DFT results

r²SCAN run on In2RhGd (space group Cmcm, #63) finished: bulk elastic modulus = 94 GPa
GGA-PBEsol run on WTi2MgN4 (space group P6_3/mmc, #194) finished: bulk elastic modulus = 265 GPa
r²SCAN run on In2Ag6Sr (space group P4/mmm, #123) finished: bulk elastic modulus = 63 GPa
r²SCAN run on MgRh3Ga2 (space group P-3m1) finished: bulk elastic modulus = 186 GPa
r²SCAN run on Sc2Mg2Ag3Zn (space group P-4m2) finished: bulk elastic modulus = 79 GPa
MACE-MPA-0 (machine-learned potential) run on BaNbAs2O8 (space group P-3m1) finished: bulk elastic modulus = 55 GPa
r²SCAN run on ZnPtYLa (space group Amm2, #38) finished: bulk elastic modulus = 72 GPa
HSE06, Reuss's bound, as under hydrostatic pressure run on BaMnF4 (barium manganese fluoride) (space group Cmc2_1, #36) finished: bulk elastic modulus = 54 GPa
rVV10 run on SnGeBi2Te5 (space group R3m, #160) finished: bulk elastic modulus = 31 GPa
r2SCAN+U run on Mn6O5F7 (space group P1, #1) finished: bulk elastic modulus = 89 GPa
r²SCAN run on Sr6ScGaB6O18 (space group R-3, #148) finished: bulk elastic modulus = 97 GPa
r²SCAN run on scheelite-type sodium yttrium molybdate (space group I-4, #82) finished: bulk elastic modulus = 85 GPa